First-principles data

crystal	space group	system	functional	remark	result
AsFeSe	P2₁/c	mobile electrons	r2SCAN with spin–orbit coupling	The undoped crystal's own electrons and holes change the coefficient by 10 μV/K or more up to 10¹⁹ per cm³ at 600 K and up to 10²⁰ at 900 K, and the second set's often at heavier doping and lower temperature too. Those values hang on the gap, and on giving electrons and holes the same relaxation time. r2SCAN usually makes a gap too narrow	thermoelectric power (TEP) at 900 K with doping of 1e+18 per cubic centimetre -96 uV/K; thermoelectric power (TEP) at 900 K with doping of 1e+19 per cubic centimetre -148 uV/K; thermoelectric power (TEP) at 900 K with doping of 1e+20 per cubic centimetre -352 uV/K; thermoelectric power (TEP) at 900 K with doping of 1e+21 per cubic centimetre -233 uV/K
CaZn₉Zr₂	R3̄m	-	DFT-r2SCAN	-	bulk modulus B 93 GPa
NASICON-type CaO₂₄P₆Zr₄	-	V_{O}× center, site 18f at 0.04 0.21 0.69, O-rich	DFT-r2SCAN	-	formation enthalpy 4.86 eV
Ba2BiF2	I4/mmm	-	r2SCAN+rVV10, harmonic	-	frequency of the lowest-lying optic mode at the Brillouin-zone centre (r²SCAN, imaginary taken as negative) 66 cm-1; ω_max(Γ) (r2SCAN, no LO-TO splitting) 261 cm-1; lowest cell-doubling phonon frequency (r2SCAN, negative if imaginary) 40 cm-1; r2SCAN most negative phonon frequency (0 if no imaginary modes) 0 cm-1; highest phonon frequency calculated with r2SCAN 292 cm-1; average phonon frequency ⟨ω⟩ calculated with r2SCAN 142 cm-1